Simulation summary

We ran DFT-HSE06 on CaNb2O4 [Pbcm] and found that its calculated smallest direct gap is 2.38 eV. When Al2AsIn2PSb2 [Fmm2] (uniaxial [100] strain of -2%) is calculated with DFT-HSE06, the lowest q = 0 optical phonon frequency ν_opt (minus sign if imaginary) is 63.85 cm-1. We ran r²SCAN+rVV10 on C40 chromium disilicide and found that its heat of formation is -0.3 eV/atom. Measurements on it find a formation enthalpy of -100.5 kJ/mol, or -0.3472 eV/atom (hexagonal, 298 K). When electrons in YTiO3F [C2/m] is calculated with HSE06 + SOC (remark: The electrons are so heavy that they may hop rather than move in bands, which the calculation assumes), the thermopower S with 1e+18 carriers/cm³ at 600 K is -775 μV K⁻¹, the thermopower S with 1e+19 carriers/cm³ at 600 K is -577 μV K⁻¹, the thermopower S with 1e+20 carriers/cm³ at 600 K is -378 μV K⁻¹ and the thermopower S with 1e+21 carriers/cm³ at 600 K is -173 μV K⁻¹. When ErS2Tl [R-3m] is calculated with r²SCAN and r²SCAN+rVV10, the clamped-ion dielectric permittivity ε(∞) is 6.69, the ε_0 − ε_∞ is 15.3, the refractive index is 2.59, the birefringence δ is 0.131, the electronic zero-frequency reflectivity R(0) is 0.196 and the clamped-ion polarisability is 15.7 Å³ per formula unit. When PbBe4TiO7 [F-43m] is calculated with DFT-r2SCAN, the density is 5.82 g/cm³, the E_hull (compound itself excluded from the hull) is 27 meV/atom and the E_coh is 6.06 eV/atom. We ran MS-B86bl on VW [R-3m] and found that its near-Fermi-level density of states (DOS, window half-width ≈ 0.2 eV) is 1.009 states/eV per atom, its mean carrier speed at the Fermi energy is 4.985 10⁵ m/s and its relative energy vs. the Cmmm polymorph is 370.2 meV/atom. We ran r²SCAN+U shifted to the HSE06 gap on Br9C2Ce5 [Pnma] and found that its n(0) is 2.16, its clamped-ion dielectric permittivity ε(∞) is 4.67, its index of refraction at 589 nm is 2.30, its long-wavelength Δn is 0.109, its birefringence Δn at 589 nm is 0.162 and its direct-transition absorption onset at α = 1 × 10⁴ cm⁻¹ is 2.73 eV. When Hf5MnZn4 [P4/mmm] is calculated with DFT-r2SCAN, the n(Hf 5d) per atom summed over filled states is 3.5, the DOS-weighted average of E − E_F over occupied Hf 5d states is -2.01 eV, the n(Mn 3d) per atom summed over filled states is 6.0, the DOS-weighted average of E − E_F over occupied Mn 3d states is -1.37 eV, the n(Zn 3d) per atom summed over filled states is 9.9 and the DOS-weighted average of E − E_F over occupied Zn 3d states is -7.39 eV. When As3Mg2PSn2 [C2] is calculated with r²SCAN+rVV10, the shear elastic modulus is 26 GPa and the E-modulus is 67 GPa. When B2 IrY is calculated with DFT-r2SCAN, the rms vibrational amplitude of yttrium along a single axis at T = 298 K is 0.068 Å and the rms vibrational amplitude of iridium along a single axis at T = 298 K is 0.071 Å. When CaTiO3 [P21/c] is calculated with r²SCAN + SOC, the valence-band spin splitting is 0.00 meV, the k-linear spin-splitting coefficient of the valence band is 0.00 eV Å, the spin splitting of the conduction band is 0.00 meV and the SOC-induced spin-splitting parameter α (conduction band) is 0.00 eV Å. We ran r²SCAN+U on Fe5O8 [C2/m] (T = 300 K) and found that its κ_ph ∥ a is 5.2 W m⁻¹ K⁻¹, its κ_lat (b axis) is 7.0 W m⁻¹ K⁻¹ and its lattice thermal conductivity along the c axis is 7.4 W m⁻¹ K⁻¹. We ran r²SCAN+rVV10 on a-Sb-Se-Ge (37 at.% Se and 12 at.% Ge, balance Sb) (remark: a learned potential made the glass) and found that its density is 5.516 g/cm³, its E-modulus is 27.322 GPa, its mean coordination number is 2.857, its average bond distance is 2.702 Å and its formation energy E_f is -0.049 eV/atom. We ran r²SCAN with HSE06 band edges on chlorine incorporated on the oxygen sublattice (ClO) in Bi2MgO4 [C2/m] (Wyckoff 4i, x = 0.38, y = 0, z = 0.55, growth conditions giving the defect its lowest formation energy) and found that its formation energy for E_F in the middle of the band gap is 1.17 eV. When manganese incorporated on the cadmium sublattice (MnCd) in B1 cadmium(II) selenide (1 in every 16 substituted) is calculated with DFT-r2SCAN, the near-Fermi-level density of states (DOS, window half-width ≈ 0.4 eV) is 0.188 states/eV per atom, the DOS spin polarization near E_F is 27.80 %, the net spin magnetic moment per cell is 4.935 μ_B and the maximum site-projected spin moment is 4.434 μ_B.